First-principles data

At the r2SCAN level, Mg8Pt4B in Fd-3m shows a mean phonon frequency (Mg) of 224 cm-1, a mean phonon frequency (Pt) of 91 cm-1 and a mean phonon frequency (B) of 482 cm-1.
At the r²SCAN+rVV10 level, Bi3In3Se8 in R-3m shows a mean phonon frequency (Bi) of 67 cm-1, a mean phonon frequency (In) of 97 cm-1 and a mean phonon frequency (Se) of 114 cm-1.
At the r²SCAN+U+rVV10 level, Cl6 Cs2 Na1 V1 in Fm-3m shows a mean phonon frequency (Cs) of 58 cm-1, a mean phonon frequency (Na) of 164 cm-1, a mean phonon frequency (V) of 233 cm-1 and a mean phonon frequency (Cl) of 156 cm-1.
According to r2SCAN, Ba1 Gd1 O2 in R-3m has a mean phonon frequency of 216 cm-1, a Debye temperature of the mean phonon frequency of 415 K, a widest phonon gap of 67 cm-1, a zero point energy of 40.2 meV/atom and an isochoric specific heat at 298 K of 0.274 J/(g K).